Calculated properties

compound  symmetry  system  method  remark  result  observed
Pb₂Hg₂Zn₃Te₇  R3m  on the lattice of Cd2Hg2Zn3Te7  GGA-PBEsol  -  lowest q = 0 optical phonon frequency ν_opt (minus sign if imaginary) -25.84 cm^-1  -
BaPt4Cd  F-43m  +1% biaxial strain in the (001) plane  r²SCAN  -  lowest q = 0 optical phonon frequency ν_opt (minus sign if imaginary) 55.54 cm^-1  -
CdSnF₆  Fm3̄m  -  PBEsol+D3(BJ)-ATM  -  lowest q = 0 optical phonon frequency ν_opt (minus sign if imaginary) -55.41 cm^-1; orientationally averaged electronic relative permittivity ε_r,∞ 2.145; static refractive index n(0) averaged over directions 1.465; double refraction (n_e − n_o) 0.000  -
Mn₄Co₄BiSb₃  P4̄3m  -  r²SCAN  doubtful  lowest q = 0 optical phonon frequency ν_opt (minus sign if imaginary) 91.07 cm^-1  -
In₃GaP₂As₂  P3m1  -  r²SCAN  -  lowest q = 0 optical phonon frequency ν_opt (minus sign if imaginary) 41.96 cm^-1; κ_l,avg (300 K) 24.97 W/mK; lattice thermal conductivity κ_⊥ (normal to c) at 300 K 26.36 W/mK; κ_L,c(300 K) 22.19 W/mK; direction-averaged lattice contribution to the thermal conductivity at 300 K with every element isotopically pure 25.12 W/mK  -
ilmenite-type LiNbO3  R-3  +0.5% biaxial strain in the (0001) plane  GGA-PBEsol  -  lowest q = 0 optical phonon frequency ν_opt (minus sign if imaginary) 167.4 cm^-1; orientationally averaged electronic relative permittivity ε_r,∞ 4.484; static refractive index n(0) averaged over directions 2.118; double refraction (n_e − n_o) -0.422  unstrained LiNbO3 (R3c): electronic permittivity = 4.5 (single crystal, at 1060 nm, square of refractive index at 1.06 um), refractive index = 2.21 (at 1550 nm), size of the birefringence = 0.09 (single crystal, at 589 nm)
YGaO3  Pcca  -  MACE-MPA-0+D3(BJ) (machine-learned potential)  -  lowest q = 0 optical phonon frequency ν_opt (minus sign if imaginary) -47.18 cm^-1  -
Ta₂VC₃  P4/nmm  -  PET-OMat-S (machine-learned potential)  -  lowest q = 0 optical phonon frequency ν_opt (minus sign if imaginary) 78.11 cm^-1  -
MnRuP4  P2/m  -  r²SCAN  -  lowest q = 0 optical phonon frequency ν_opt (minus sign if imaginary) 189.3 cm^-1  -
CoPt8  I4/mmm  -  EAM (force field)  -  lowest q = 0 optical phonon frequency ν_opt (minus sign if imaginary) 82.08 cm^-1  -
SrCaAsBr  R3m  -  r²SCAN  -  lowest q = 0 optical phonon frequency ν_opt (minus sign if imaginary) 66.28 cm^-1; κ_l,avg (300 K) 1.468 W/mK; lattice thermal conductivity κ_⊥ (normal to c) at 300 K 1.708 W/mK; κ_L,c(300 K) 0.989 W/mK; direction-averaged lattice contribution to the thermal conductivity at 300 K with every element isotopically pure 1.480 W/mK  -
Zr3Sn2S5Se5  P3m1  -  rVV10  -  lowest q = 0 optical phonon frequency ν_opt (minus sign if imaginary) 13.72 cm^-1  -
LaAuTe2  C2/m  -  r²SCAN  -  lowest q = 0 optical phonon frequency ν_opt (minus sign if imaginary) 21.45 cm^-1  -
SrPbSO₆  P312  -  GGA-PBEsol  -  lowest q = 0 optical phonon frequency ν_opt (minus sign if imaginary) 66.27 cm^-1; orientationally averaged electronic relative permittivity ε_r,∞ 4.283; static refractive index n(0) averaged over directions 2.070  -
ScNbO₄  P2₁/c  -  r2SCAN+D3(BJ)-ATM  -  lowest q = 0 optical phonon frequency ν_opt (minus sign if imaginary) -94.36 cm^-1; orientationally averaged electronic relative permittivity ε_r,∞ 5.315; static refractive index n(0) averaged over directions 2.305  -
LiAgCl2  I-42d  -  GGA-PBEsol  -  lowest q = 0 optical phonon frequency ν_opt (minus sign if imaginary) 24.11 cm^-1; orientationally averaged electronic relative permittivity ε_r,∞ 3.231; static refractive index n(0) averaged over directions 1.797; double refraction (n_e − n_o) -0.004  -
Hf2CO  P4/mmm  -  GGA-PBEsol  -  lowest q = 0 optical phonon frequency ν_opt (minus sign if imaginary) 135.1 cm^-1  -
ZrAg5  P4/mmm  -  EAM (force field)  -  lowest q = 0 optical phonon frequency ν_opt (minus sign if imaginary) 59.91 cm^-1  -
Mo4ZnC2P  P-6m2  -  GGA-PBEsol  -  lowest q = 0 optical phonon frequency ν_opt (minus sign if imaginary) 88.10 cm^-1; phonon-induced electrical resistivity parallel to the basal plane at 300 K 27.38 μΩ-cm; c-axis resistivity due to electron-phonon scattering at 300 K 192.0 μΩ-cm; dimensionless electron–phonon coupling λ_el-ph 0.737; electron MFP at 300 K 3.203 nm  -
MnIrCu₂  I4/mmm  -  SevenNet-0 (machine-learned potential)  -  lowest q = 0 optical phonon frequency ν_opt (minus sign if imaginary) 106.9 cm^-1  -
Al4As2PSb  I-4  -  GGA-PBEsol  -  lowest q = 0 optical phonon frequency ν_opt (minus sign if imaginary) 87.85 cm^-1  -
Sb₄S₅  P2₁  at 1 GPa  rVV10  -  lowest q = 0 optical phonon frequency ν_opt (minus sign if imaginary) 27.48 cm^-1  -
Au₂AgIn₂Sn  P4̄m2  -2.25% biaxial strain in the (001) plane  PET-OMAD-S (machine-learned potential)  -  lowest q = 0 optical phonon frequency ν_opt (minus sign if imaginary) 37.31 cm^-1  -
Ti6VMoC4  R3m  -  GGA-PBEsol  -  lowest q = 0 optical phonon frequency ν_opt (minus sign if imaginary) 188.8 cm^-1; phonon-induced electrical resistivity parallel to the basal plane at 300 K 57.67 μΩ-cm; c-axis resistivity due to electron-phonon scattering at 300 K 70.55 μΩ-cm; dimensionless electron–phonon coupling λ_el-ph 0.509; electron MFP at 300 K 2.691 nm  -